DFT results

C15 Fe₂Y by r2SCAN meta-GGA -> S_vib(50 K) 7.8 J/(mol K), S_vib(100 K) 31.8 J/(mol K), S_vib(200 K) 73.2 J/(mol K), S_vib(298 K) 100.8 J/(mol K), S_vib(600 K) 151.8 J/(mol K), S_vib(1000 K) 189.9 J/(mol K)
Y8ZnP3Te4 (R-3m) by r²SCAN+rVV10 -> ΔE_hull 42 meV atom⁻¹, E_coh 5.15 eV atom⁻¹, DOS at the Fermi level 0.26 per eV per atom, γ_bare 9.9 mJ/(mol K²), crystal density 5.51 g/cm^3, energy of formation including the spin-orbit interaction -1.582 eV atom⁻¹
CoZnK₂H₆ (P3̄m1, No. 164) by PBEsol+DMFT -> Sommerfeld coefficient γ 10.43 mJ/(mol K²)
Hf5ZrN6 (C2/m) by r2SCAN meta-GGA -> ΔE_hull 41 meV atom⁻¹, E_coh 7.41 eV atom⁻¹, DOS at the Fermi level 0.29 per eV per atom, γ_bare 8.3 mJ/(mol K²), crystal density 12.66 g/cm^3, energy of formation including the spin-orbit interaction -1.889 eV atom⁻¹
BiRhSr₃ (C2/m, No. 12) by r²SCAN+rVV10 -> ΔE_hull 110 meV atom⁻¹, E_coh 3.41 eV atom⁻¹, DOS at the Fermi level 0.26 per eV per atom, γ_bare 3.05 mJ/(mol K²), crystal density 5.38 g/cm^3, energy of formation including the spin-orbit interaction -0.565 eV atom⁻¹
ZnLa₂CaN (P4/mmm, No. 123) by r²SCAN+rVV10 -> ΔE_hull 55 meV atom⁻¹, E_coh 4.16 eV atom⁻¹, DOS at the Fermi level 0.79 per eV per atom, γ_bare 9.30 mJ/(mol K²), crystal density 5.33 g/cm^3
K4PdAs2 (R-3m) by PBEsol+DMFT -> Sommerfeld coefficient γ 10.759 mJ/(mol K²)
Ni3S2 (R32) by r2SCAN meta-GGA -> C_V,m at 50 K 16.0 J/(mol K), C_V,m at 100 K 54.5 J/(mol K), C_V,m at 200 K 96.5 J/(mol K), C_V,m at 298 K 110.5 J/(mol K), C_V,m at 600 K 121.0 J/(mol K), C_V,m at 1000 K 123.5 J/(mol K) [expt.: heat capacity 28.12 cal/(mol K) (298 K, interpolated from measured points)]
SnInTi₆ (Pm3̄, No. 200) by r2SCAN meta-GGA -> ΔE_hull 7 meV atom⁻¹, E_coh 4.48 eV atom⁻¹, DOS at the Fermi level 0.76 per eV per atom, γ_bare 14.40 mJ/(mol K²), crystal density 5.89 g/cm^3, energy of formation including the spin-orbit interaction -0.265 eV atom⁻¹
AuNi₃La₂Sb₄ (P4̄m2, No. 115) by r2SCAN meta-GGA -> ΔE_hull 57 meV atom⁻¹, E_coh 4.25 eV atom⁻¹, DOS at the Fermi level 0.35 per eV per atom, γ_bare 8.2 mJ/(mol K²), crystal density 8.86 g/cm^3, energy of formation including the spin-orbit interaction -0.711 eV atom⁻¹
Sr₉Ge₃N₂ (P3̄m1, No. 164) by r2SCAN meta-GGA -> ΔE_hull 33 meV atom⁻¹, E_coh 3.31 eV atom⁻¹, DOS at the Fermi level 0.47 per eV per atom, γ_bare 15.4 mJ/(mol K²), crystal density 4.19 g/cm^3
Al₂FeV₃C₂ (P3m1, No. 156) by PBEsol+DMFT -> Sommerfeld coefficient γ 43.216 mJ/(mol K²)
RuWTi₂ (P4/mmm, No. 123) by r2SCAN meta-GGA -> ΔE_hull 81 meV atom⁻¹, E_coh 6.28 eV atom⁻¹, DOS at the Fermi level 0.72 per eV per atom, γ_bare 6.76 mJ/(mol K²), crystal density 10.45 g/cm^3, energy of formation including the spin-orbit interaction -0.371 eV atom⁻¹
Ag₄ScCa (Cmmm, No. 65) by r2SCAN meta-GGA -> ΔE_hull 69 meV atom⁻¹, E_coh 3.15 eV atom⁻¹, DOS at the Fermi level 0.54 per eV per atom, γ_bare 7.56 mJ/(mol K²), crystal density 7.14 g/cm^3
VS2 (Cmce), sheet, 1 layer by PBEsol+DMFT -> Sommerfeld coefficient γ 11.598 mJ/(mol K²)
Au5Zn5Al2 (R-3m) by r2SCAN meta-GGA -> ΔE_hull 84 meV atom⁻¹, E_coh 2.85 eV atom⁻¹, DOS at the Fermi level 0.23 per eV per atom, γ_bare 6.5 mJ/(mol K²), crystal density 11.48 g/cm^3, energy of formation including the spin-orbit interaction -0.231 eV atom⁻¹
AgPd₂Mg₈ (C2/m, No. 12) by r2SCAN meta-GGA -> ΔE_hull 23 meV atom⁻¹, E_coh 2.58 eV atom⁻¹, DOS at the Fermi level 0.31 per eV per atom, γ_bare 8.0 mJ/(mol K²), crystal density 4.13 g/cm^3
NbTa₂C₃ (I4/mmm, No. 139) by PET-MAD, by thermodynamic integration -> melting point predicted by a universal machine-learning interatomic potential 3518 K, ΔH_fus (uMLIP) 462.6 kJ/mol, volume change on fusion calculated with a universal interatomic potential 13.8 %
SnFeSm (P4/nmm, No. 129) by PBEsol+DMFT -> Sommerfeld coefficient γ 43.02 mJ/(mol K²)
RhFe₄Mo (F4̄3m, No. 216) by PBEsol+DMFT -> Sommerfeld coefficient γ 148.44 mJ/(mol K²)
MnPd₂Si (Cmcm, No. 63) by r2SCAN meta-GGA -> ΔE_hull 19 meV atom⁻¹, E_coh 4.60 eV atom⁻¹, DOS at the Fermi level 0.27 per eV per atom, γ_bare 2.52 mJ/(mol K²), crystal density 8.39 g/cm^3
Yb3Ge5 (P-62m) by r2SCAN meta-GGA -> ΔE_hull 0.0 meV atom⁻¹, E_coh 3.84 eV atom⁻¹, DOS at the Fermi level 0.68 per eV per atom, γ_bare 12.80 mJ/(mol K²), crystal density 8.56 g/cm^3, energy of formation including the spin-orbit interaction -0.674 eV atom⁻¹ [expt.: density 8.77 g/cm³ (Th3Pd5 type, X-ray diffraction)]
Cu2CdSnTe2S2 (C2) by r²SCAN+rVV10, quasi-harmonic to first order, at constant pressure, with the electrons' part, if any -> heat capacity at constant pressure at 300 K (r2SCAN) 190.4 J/(mol K)
CuSiPS (R3m) by r2SCAN meta-GGA -> minimum optical phonon frequency ω_min at the Γ point (imaginary modes negative) 92.55 cm-1, average linear thermal expansion coefficient at 300 K 6.822 10⁻⁶/K, α_⊥c(300 K) 5.384 10⁻⁶/K, c-axis coefficient of thermal expansion (CTE) at 300 K 9.697 10⁻⁶/K, average Grüneisen parameter at 300 K 1.013, C_p at 300 K 84.88 J/(mol K)
RhHf₃ (P4/mmm, No. 123) by r2SCAN meta-GGA -> ΔE_hull 30 meV atom⁻¹, E_coh 6.58 eV atom⁻¹, DOS at the Fermi level 0.94 per eV per atom, γ_bare 8.88 mJ/(mol K²), crystal density 13.57 g/cm^3, energy of formation including the spin-orbit interaction -0.455 eV atom⁻¹
Ga₂Li₃Ni₃ (Pmmm, No. 47) by PBEsol+DMFT -> Sommerfeld coefficient γ 8.360 mJ/(mol K²)
HgCs₃Br₆ (Cmc2₁, No. 36) by r²SCAN+rVV10 -> ΔE_hull 69 meV atom⁻¹, E_coh 2.56 eV atom⁻¹, DOS at the Fermi level 0.04 per eV per atom, γ_bare 1.0 mJ/(mol K²), crystal density 4.38 g/cm^3, energy of formation including the spin-orbit interaction -1.365 eV atom⁻¹
Sn₃ZnAu₄Ca₂ (P4̄m2, No. 115) by r2SCAN meta-GGA -> ΔE_hull 47 meV atom⁻¹, E_coh 3.42 eV atom⁻¹, DOS at the Fermi level 0.39 per eV per atom, γ_bare 9.3 mJ/(mol K²), crystal density 9.30 g/cm^3, energy of formation including the spin-orbit interaction -0.521 eV atom⁻¹
trirutile Ta₂NiO₆ by r²SCAN+U -> C_V,m at 50 K 26.1 J/(mol K), C_V,m at 100 K 68.4 J/(mol K), C_V,m at 200 K 134.1 J/(mol K), C_V,m at 298 K 169.2 J/(mol K), C_V,m at 600 K 207.0 J/(mol K), C_V,m at 1000 K 217.8 J/(mol K)
V3Fe2 (P4/mmm) by PBEsol+DMFT -> Sommerfeld coefficient γ 29.390 mJ/(mol K²)
NbTi (Pm3̄m, No. 221) by PBEsol+DMFT -> Sommerfeld coefficient γ 12.232 mJ/(mol K²) [expt.: Ti0.5Nb0.5 (alloy, Im-3m): Sommerfeld coefficient 10.66 mJ/(mol K²) (low-temperature specific heat)]
ZrGe3 (Cmcm) by r2SCAN meta-GGA -> ΔE_hull 99 meV atom⁻¹, E_coh 4.70 eV atom⁻¹, DOS at the Fermi level 0.24 per eV per atom, γ_bare 2.24 mJ/(mol K²), crystal density 6.99 g/cm^3